Calculated properties

r²SCAN gives tetragonal Al$_3$In$_2$Sb$_5$ (space group I-4m2) a cell volume of 632.3 Å³, a number of formula units Z of 2 and a volume per atom of 31.61 Å³.
SevenNet-l3i5 (machine-learned potential) gives RuSbP (space group Pmn21) a unit cell volume (6 atoms) of 108.0 Å³.
MACE-MPA-0+D3(BJ) (machine-learned potential) gives monoclinic LuO$_8$ScTa$_2$ (space group P2) a volume of the unit cell of 145.1 Å³, a number of atoms in the cell of 12 and a volume per atom of 12.09 Å³.
PET-MAD-S 1.6+D3(BJ) (machine-learned potential) gives antifluorite K$_2$Te a unit-cell volume of 527.0 Å³, a number of atoms in the cell of 12 and a volume per atom of 43.92 Å³.
PBE+U gives rhombohedral AgCu$_3$O$_2$ (space group R-3m) (remark: doubtful: it relaxed to a cell whose proportions differ from the given one's by over 8%) a unit-cell volume (hexagonal axes) of 268.5 Å³ and a number of formula units Z of 3.
PET-OMAD-S (machine-learned potential) predicts that monoclinic CdMgO$_7$V$_2$ (space group C2) has a cell volume V (22 atoms) of 285.9 Å³.
GGA-PBEsol predicts that Pb2Cd3Se3Te2 (space group R3m) has a volume of the conventional unit cell (hexagonal axes) of 1030 Å³, a number of atoms in the cell of 30 and a volume per atom of 34.34 Å³.
HSE06+D3 gives Li2TeI4Br2 (space group C2) a unit cell volume of 613.4 Å³ and a number of atoms in the cell of 18.